With r2SCAN+SOC, we obtain for tetragonal BaPdInSi2 (I4mm, tetragonal) a calculated energy band gap of 0.0 eV.

With r2SCAN shifted to the HSE06 gap, we obtain for orthorhombic Ag2MgCr2O8 (Amm2, orthorhombic) a calculated absorption onset energy minus bandgap of 0.08 eV, a photon energy at which the direct absorption coefficient reaches 10 μm⁻¹ of 2.71 eV, an α_direct at λ = 589 nm of 0.00 per μm and an ideal PCE at 0.5 μm absorber thickness (direct transitions only) of 11.7 %.

With r2SCAN+SOC, we obtain for hole transport in monoclinic Cu2SnS3 (remark: The undoped crystal's own electrons and holes change the coefficient by 10 μV/K or more up to 10¹⁹ per cm³ at 300 K, up to 10²⁰ at 600 K and up to 10²⁰ at 900 K, and the second set's often at heavier doping and lower temperature too. Those values, of which some even have their sign reversed, hang on the gap, and on giving electrons and holes the same relaxation time. r2SCAN usually makes a gap too narrow. HSE06 gives these bands a gap of 0.57 eV) a 900 K Seebeck coefficient when doped to 1e+18 carriers per cubic centimeter of -20 μV/K, a 900 K Seebeck coefficient when doped to 1e+19 carriers per cubic centimeter of -4 μV/K, a 900 K Seebeck coefficient when doped to 1e+20 carriers per cubic centimeter of 132 μV/K and a 900 K Seebeck coefficient when doped to 1e+21 carriers per cubic centimeter of 147 μV/K.

With r2SCAN+U, we obtain for cubic BaCu3Pd4O12 (Im-3, cubic) a ΔEf of -0.9 eV atom⁻¹.

Calculations on Zr3Mn4Si4 (Immm) with r²SCAN yield a modulus of rigidity (G) of 98.5 GPa, an E of 234 GPa, a Poisson ratio of 0.19, a crystal density of 5.87 g/cm3, a bulk modulus of elasticity of 124 GPa and a universal anisotropic index of 0.17.

Calculations on cubic Cs2NaAlBr6 (Fm-3m, cubic) with r²SCAN yield a lowest Γ-point phonon frequency excluding acoustic modes (imaginary reported as negative) of 29.49 cm^-1, a mean electronic dielectric constant ε∞ of 3.043, a long-wavelength index of refraction (isotropic average) of 1.745 and an optical birefringence (extraordinary minus ordinary) of 0.000.

With r²SCAN, we obtain for orthorhombic ScCmO3 (Pnma, orthorhombic) a mean Bader atomic volume of scandium of 8.1 Å^3, a mean atomic basin volume of curium from Bader analysis of 16.9 Å^3 and a mean Bader atomic volume of oxygen of 13.1 Å^3.

Calculations on tetragonal CuGaRhO4 (P4122, tetragonal) (evaluated at temperature T = 300 K) with r²SCAN yield an intragrain lattice thermal conductivity along a for a grain size of 100 nm of 3.1 W/m-K, a b-axis κph within one 100 nm crystallite of 3.1 W/m-K and a lattice thermal conductivity along the c axis within a single 100 nm grain of 2.8 W/m-K.

Calculations on monoclinic GeH3BCl5PSi (P21/m, monoclinic) (P = 1 GPa) with LDA yield a hole effective mass mh* harmonically averaged over directions of 1.312 m₀.

With HSE06, we obtain for As(B)-Va(B) in c-BAs a binding energy for Fermi level at the valence band maximum (isolated defects minus complex) of 0.74 eV, a binding energy for Fermi level in the middle of the gap (isolated defects minus complex) of 2.21 eV, a binding energy for Fermi level at the conduction band minimum (isolated defects minus complex) of 1.61 eV and a binding energy for neutral pair from neutral constituents (isolated defects minus complex) of 2.57 eV.

Calculations on orthorhombic GeBi2S2Te2 (Imm2, orthorhombic) with r²SCAN yield a unit-cell parameter a of 5.729 angstrom, a b-axis lattice constant of 6.158 angstrom, a c-axis lattice parameter of 12.12 angstrom, a crystal density of 6.291 g/cm3, a mean nearest-neighbour (NN) spacing of 2.651 angstrom and a shortest center-to-vertex distance in the Te coordination polyhedron of 2.850 angstrom.

Calculations on monoclinic Ag2PdF8 (P21/c, monoclinic) with r²SCAN yield an electron DOS effective mass of 2.0 m₀, an effective density of states at the conduction band edge at 300 K of 7.2e+19 cm⁻³, an energy distance to the next-lowest conduction band with the same spin orientation of 0.08 eV, an exchange splitting between the conduction band minima of the two spin channels of 1.09 eV, an effective mass (holes) of 5.4 m₀ and an effective hole mass for density of states calculations of 7.2 m₀.